compound  space group  theory  result
intermetallic Zr$_{2}$PdCu$_{3}$Al$_{2}$  P3m1, No. 156  HSEsol  unit cell volume 123.9 Å³; number of formula units Z 1
Ti4TaPd3  P4/mmm  PET-MAD-S 1.6 (machine-learned potential)  unit cell volume (Z = 1) 128.3 Å³
intermetallic Sc$_{2}$ZnSn  Fm$\bar{3}$m, No. 225  r2SCAN  unit cell volume 326.2 Å³; number of atoms in the cell 16
Al$_{2}$PAs  Cm, No. 8  PBE  unit cell volume (24 atoms) 532.8 Å³
lead oxide (Pb$_{5}$O$_{4}$)  Pmmn, No. 59  r²SCAN+rVV10  unit cell volume 1516 Å³; number of formula units Z 8
calcium lanthanum niobium oxide (Ca$_{2}$LaNbO$_{6}$)  P2$_{1}$, No. 4  r2SCAN  unit cell volume (20 atoms) 272.6 Å³
Ca$_{3}$Mn$_{2}$Si$_{3}$O$_{12}$  I4$_{1}$/a, No. 88  r²SCAN+U  unit cell volume 1758 Å³; number of atoms in the cell 160
intermetallic CrPt$_{5}$  P4/mmm, No. 123  MACE-MPA-0 (machine-learned potential)  unit cell volume 90.81 Å³; number of formula units Z 1